Task: estimate the r2SCAN+rVV10 result for Ni4AgGa (Cmmm).
Answer: cell volume 142.4 Å³ and number of atoms in the cell 12

Q: What does DFT (r2SCAN) give for monoclinic Au2La5 (C2/c)?
A: The unit cell volume (Z = 4) is 924.0 Å³.

Q: What does SCAN+rVV10 give for SrNiBr6 (R-3)?
A: The volume of the unit cell (hexagonal axes) is 681.6 Å³ and the number of formula units Z is 3.

Task: estimate the DFT (r2SCAN) result for orthorhombic Zn3Cu2Ca3 (Cmcm).
Answer: unit cell volume (32 atoms) 673.0 Å³

Q: What does MACE-MPA-0 (machine-learned potential) give for orthorhombic Ni2Mn2N (Cmmm)?
A: The unit cell volume (10 atoms) is 109.8 Å³.

Q: What does DFT (PBEsol) give for SrAu2O2 (I41/amd)?
A: The volume of the conventional unit cell (20 atoms) is 341.5 Å³ and the volume per atom is 17.07 Å³.

Task: estimate the hybrid DFT (HSE06) result for orthorhombic NbSc3N4 (Cmmm).
Answer: volume of the conventional unit cell (16 atoms) 175.0 Å³

Task: estimate the DFT (PBE) result for CoAuSi2 (Pmn21).
Answer: cell volume 114.5 Å³ and number of atoms in the cell 8

Task: estimate the r2SCAN+U result for tetragonal vanadium dioxide (I-4).
Answer: unit cell volume (12 atoms) 274.0 Å³ and volume per atom 22.83 Å³

Task: estimate the DFT (PBE) result for tetragonal Be2Pt (I4/mmm).
Answer: conventional cell volume (6 atoms) 63.30 Å³

Task: estimate the PET-OMat-S (machine-learned potential) result for VPbGe (P3112).
Answer: unit cell volume (9 atoms) 175.2 Å³

Task: estimate the r2SCAN+rVV10 result for Ag6Br5F (P3m1).
Answer: cell volume (Z = 1) 302.3 Å³

Q: What does DFT (PBEsol) give for monoclinic lithium iron(III) oxide (C2/m) (remark: doubtful)?
A: The unit cell volume is 63.65 Å³ and the number of atoms in the cell is 8.

Q: What does DFT (PBE) give for wurtzite aluminum phosphide (P63mc)?
A: The unit cell volume is 83.44 Å³, the number of formula units Z is 2 and the volume per atom is 20.86 Å³.

Q: What does DFT (PBEsol) give for beta-TaNO (P21/c)?
A: The unit cell volume (Z = 4) is 127.2 Å³.

Task: estimate the optB88-vdW result for trigonal CdMg2O3 (P-3m1).
Answer: cell volume V (6 atoms) 65.77 Å³

Q: What does DFT (r2SCAN) give for L21 GaCu2Sc?
A: The volume of the conventional unit cell (Z = 4) is 231.0 Å³.

Q: What does DFT (PBE) give for orthorhombic InAl3PAs2Sb (Pmm2)?
A: The cell volume is 206.2 Å³ and the number of atoms in the cell is 8.

Task: estimate the r2SCAN+rVV10 result for tetragonal Cu2NaAsSe4 (I-42m).
Answer: cell volume V 370.6 Å³ and number of atoms in the cell 16

Task: estimate the DFT (PBE) result for Rb5Ca2As3 (I4/mmm).
Answer: volume of the unit cell (Z = 2) 748.3 Å³

Q: What does DFT (r2SCAN) give for orthorhombic HfZn4N4 (Cmcm)?
A: The volume of the conventional unit cell is 442.4 Å³ and the number of atoms in the cell is 36.

Task: estimate the DFT (r2SCAN) result for monoclinic europium thiosilicate (P21/m).
Answer: volume of the conventional unit cell 331.4 Å³ and number of atoms in the cell 14

Q: What does DFT (r2SCAN) give for Fe4Al3 (C2/m)?
A: The volume of the conventional unit cell (28 atoms) is 349.2 Å³.

Q: What does DFT (PBEsol) give for tetragonal WCs2OCl5 (I4mm)?
A: The unit cell volume is 511.4 Å³ and the number of atoms in the cell is 18.

Q: What does r2SCAN+U give for TiVO4 (Pmc21)?
A: The unit-cell volume is 191.2 Å³ and the number of formula units Z is 2.

Q: What does hybrid DFT (HSE06) give for cubic TaZr3C (Pm-3m)?
A: The unit cell volume (5 atoms) is 93.51 Å³.

Task: estimate the GFN1-xTB (tight binding) result for SnSi3 (R3m).
Answer: unit cell volume (hexagonal axes, 24 atoms) 584.7 Å³ and volume per atom 24.36 Å³

Q: What does PBEsol+U give for tetragonal Zn2SSe (P-4m2)?
A: The unit-cell volume is 79.66 Å³ and the number of formula units Z is 1.

Q: What does DFT (r2SCAN) give for FeRh2Ir2 (Immm)?
A: The volume of the unit cell is 136.4 Å³ and the number of atoms in the cell is 10.

Task: estimate the DFT-LDA result for orthorhombic Hg2PbSSe2 (Cmc21).
Answer: volume of the unit cell 706.0 Å³, number of formula units Z 4 and volume per atom 29.42 Å³

Q: What does DFT (r2SCAN) give for orthorhombic Al2Ir3Ru2ZrHf2LiSi (Imm2)?
A: The unit-cell volume (Z = 2) is 363.6 Å³.

Q: What does r2SCANh give for LiBeSb (P63mc)?
A: The volume of the conventional unit cell (6 atoms) is 101.0 Å³ and the volume per atom is 16.83 Å³.